Computed values

We ran r2SCAN+rVV10 on AlCuW (Fmmm, #69) and found that its volume of the unit cell is 338.0 Å³ and its number of atoms in the cell is 24.